First-principles data

r2SCAN predicts that orthorhombic Co6MgZn6 in Immm has a cell volume of 342.4 Å³ and a number of atoms in the cell of 26.
r2SCAN gives orthorhombic MnV6W5 in Immm a volume of the unit cell (Z = 2) of 340.6 Å³.
r2SCAN gives CsK2At3 in P-3m1 a cell volume V (Z = 1) of 316.5 Å³.
PBE predicts that tetragonal C3Ge2Si5 in I-4m2 has a unit-cell volume of 282.9 Å³ and a number of formula units Z of 2.